## AuPtY2 (space group P21/m)
r²SCAN results
remark: metallic, and in good metals electrons carry most of the heat
ratio of bulk to shear moduli (K/G): 3.39
speed of sound (longitudinal): 3.68 km s⁻¹
S-wave velocity V_S: 1.69 km s⁻¹
mean acoustic wave velocity: 1.91 km s⁻¹
Debye temperature T_D: 200 K
minimum lattice thermal conductivity κ_min: 0.49 W/(m·K)

## AlGaZnZr (space group Pmmm)
r²SCAN results
electron-phonon resistivity at 300 K: 7 μΩ cm

## InGeSe3 (space group P-31m), conduction electrons
HSE06 + SOC results
maximum S²σ/τ at 300 K: 1.5 ×10¹⁰ W/(m K² s)
maximum S²σ/τ at 600 K: 4.3 ×10¹⁰ W/(m K² s)
maximum S²σ/τ at 900 K: 10 ×10¹⁰ W/(m K² s)

## Nb2BiCsO7 (space group Pmc21)
r²SCAN results
remark: signs depend on the cell's orientation
33 component of the linear electro-optic tensor r: 16.4 pm/V
42 component of the linear electro-optic tensor r: 3.50 pm/V
23 component of the linear electro-optic tensor r: 3.35 pm/V
51 component of the linear electro-optic tensor r: -0.61 pm/V
13 component of the linear electro-optic tensor r: 0.27 pm/V

## magnesium metastannate (space group R3c), O_{i} center
r²SCAN with HSE06 band edges results
ε(2+/1+) − E_v: 0.73 eV
E_c − ε(2+/1+): 3.41 eV
ε(1+/0) − E_v: 1.29 eV
E_c − ε(1+/0): 2.85 eV
ε(0/2−) − E_v: 3.46 eV
E_c − ε(0/2−): 0.69 eV

## V2ZrCeO6 (space group R3)
r²SCAN+U results
EFG V_zz (Zr): 8.46 ×10²¹ V/m²
zirconium electric field gradient (EFG) asymmetry parameter: 0.00
magnitude of the Zr quadrupole coupling constant: 36.0 MHz
highest-frequency Zr NQR line: 10.8 MHz

## CuCePbSe4 (space group P21/m)
r²SCAN results
DOS(E_F) (with SOC): 0.50 per eV per atom

## Rb3YPu2O9 (space group P3m1)
r²SCAN results
hull distance: 51 meV per atom
atomization energy per atom: 5.27 eV/atom
volumetric mass density: 6.81 g/cm^3
ΔE_f with SOC: -2.771 eV/atom

## Al4Co3Ir (space group P4/mmm)
GGA-PBEsol results
elastic stiffness coefficient c33: 347.1 GPa
elastic stiffness coefficient c44: 144.6 GPa
Poisson's ratio ν_H in the Hill approximation: 0.258
v_L (polycrystal): 6.600 km s⁻¹
polycrystalline transverse sound velocity: 3.768 km s⁻¹
Debye temperature from elastic constants: 547.1 K

## wurtzite InSb (space group P63mc), -1.5% biaxial strain in the (0001) plane
r²SCAN results
strain along the (0001) plane normal: 0.728 %

## 3R-molybdenum(IV) selenide, at T = 300 K
r²SCAN+rVV10 results
median mean free path (MFP) of heat-conducting phonons: 120 nm
median group speed of heat-conducting phonon modes: 3.0 km s⁻¹
median τ of heat-carrying phonons: 31 ps

## ZnCuSr2O4 (space group P4/mmm), +2% (001) biaxial strain, out-of-plane dimension fixed
optB88-vdW results
electronic density of states near the Fermi level (within about 0.2 eV): 0.091 states/eV per atom

## Pt3PdCo4 (space group Cm), shear strain of +2.25% between the [100] and [010] directions
PBEsol+DMFT results
largest long-lived d-shell local moment in the paramagnetic state: 1.435 μ_B
max. d-shell μ_inst: 1.841 μ_B
quasi-particle mass in units of the bare band mass: 3.005

## non-crystalline O66.67Si33.33, vanadium on the silicon site, average over sites
HSE results
remark: this method failed its lab check; a learned potential made the glass; HSE06 spreads holes too much in silica
effective correlation energy U for charge state 0: 2.26 eV
effective correlation energy U for charge state -1: 3.14 eV

## Al3Ti4Hf2N3 (space group C2/c)
r²SCAN results
plasma energy: 2.59 eV
square root of the mean-square Fermi velocity: 2.90 ×10⁵ m/s
electrical resistivity times electron MFP: 23.0 ×10⁻¹⁶ Ω m²
smallest principal plasma frequency: 2.14 eV
largest principal value of ω_p: 2.93 eV
ρ_0λ along the best axis: 18.9 ×10⁻¹⁶ Ω m²

## zirconium(IV) fluoride (space group I41/amd)
r²SCAN results
conduction-band effective mass: 8.50 m_0